Calculated properties

## Li4MnCo3O8 (P2/m)
PET-OMat-S (machine-learned potential) results
cell volume V: 136.8 Å³
number of formula units Z: 1

## ZnSnO3 (C2/m)
GGA-PBE results
cell volume V: 259.2 Å³
number of formula units Z: 4
volume per atom: 12.96 Å³

## Na2ZnGeTe4 (I-4)
SCAN+rVV10 results
cell volume V (16 atoms): 519.0 Å³
volume per atom: 32.44 Å³

## ordered Na0.8Li0.2F (C2/m)
GGA-PBE results
cell volume V (20 atoms): 242.2 Å³

## Tl2SrPbBr6 (R3)
GGA-PBEsol results
cell volume V (hexagonal axes): 1126 Å³
number of formula units Z: 3

## orthorhombic Sb2Se3 (Pnma)
PET-OMat-S+D3(BJ) (machine-learned potential) results
cell volume V: 528.1 Å³
number of formula units Z: 4

## SrB2O4 (Pbcn)
r²SCAN results
cell volume V (28 atoms): 343.8 Å³

## BiSbO4 (Cmmm)
TPSS results
cell volume V: 174.3 Å³
number of formula units Z: 2

## Mg5Ag (R32)
PET-OMAD-S (machine-learned potential) results
cell volume V (hexagonal axes, 18 atoms): 367.9 Å³
volume per atom: 20.44 Å³

## Sr3CaAl2Ir2SbAsO6 (P4mm)
r²SCAN results
cell volume V: 243.0 Å³
number of formula units Z: 1

## infinite-layer CaCuO2
r²SCAN results
cell volume V (Z = 1): 46.56 Å³
volume per atom: 11.64 Å³

## In2PSb (C2/m)
r²SCAN results
cell volume V: 194.8 Å³
number of formula units Z: 2

## BiRuO3 (R3c)
MACE-MPA-0 (machine-learned potential) results
cell volume V (hexagonal axes, 30 atoms): 383.5 Å³

## Hg2ZnS3 (Cmc2_1)
r²SCAN results
cell volume V (Z = 4): 566.9 Å³

## Sc2O2Se (I4/mmm)
CHGNet 0.3.0 (machine-learned potential) results
cell volume V: 148.1 Å³
number of atoms in the cell: 10

## Hf2ZrN2 (R3m)
GGA-PBEsol results
cell volume V (hexagonal axes): 206.4 Å³
number of formula units Z: 3
volume per atom: 13.76 Å³